Calculated properties

P4O6 [P21/m]
functional: HSE06+D3
net magnetic moment: 0.00 μB/formula unit

tetragonal EuSn₃ [P4/mmm]
functional: LDA
net magnetic moment: 0.00 μB/formula unit